At the r²SCAN level, Fe2B7 (Pbam) (remark: metallic, and in good metals electrons carry most of the heat) shows a K/G of 1.25, a P-wave velocity VP of 10.7 km s⁻¹, a transverse acoustic velocity of 6.66 km s⁻¹, a Debye sound velocity vD of 7.34 km s⁻¹, a ΘD of 1135 K and a theoretical minimum κL of 3.6 W/mK. According to HSE, the Al–N complex (Al_Ti–N_O) in anatase titanium dioxide (I4_1/amd) has a pair binding energy (> 0 is attractive) for Al_Ti^- + N_O^5+ → (Al_Ti–N_O)^4+ of 0.96 eV, a pair binding energy (> 0 is attractive) for Al_Ti^- + N_O^2+ → (Al_Ti–N_O)^+ of 0.68 eV and a pair binding energy (> 0 is attractive) for Al_Ti^- + N_O^- → (Al_Ti–N_O)^2- of -0.34 eV. According to GGA-PBEsol, TiVW2 (Cmmm) has an electronic density of states near the Fermi level (within about 0.2 eV) of 1.174 states/eV per atom, a Fermi velocity averaged over the Fermi surface of 3.596 10⁵ m/s, an isotropic shear modulus μ (Hill approximation) of 73.71 GPa, a Young's modulus (Voigt–Reuss–Hill average) of 200.0 GPa, a free-carrier plasma energy averaged over all directions of 6.581 eV and a direction-averaged ρλ of 5.913 10⁻¹⁶ Ω m². At the r2SCAN + SOC level, K2GeAs2 (Ibam) (remark: The undoped crystal's own electrons and holes change the coefficient by 10 μV/K or more up to 10¹⁸ per cm³ at 900 K, and the second set's often at heavier doping and lower temperature too. Those values hang on the gap, and on giving electrons and holes the same relaxation time. r2SCAN usually makes a gap too narrow. HSE06 gives these bands a gap of 1.58 eV) shows a 600 K conductivity-to-relaxation-time ratio (undoped) of 0.00016 ×10¹⁸ per Ω m s and a 900 K conductivity-to-relaxation-time ratio (undoped) of 0.011 ×10¹⁸ per Ω m s.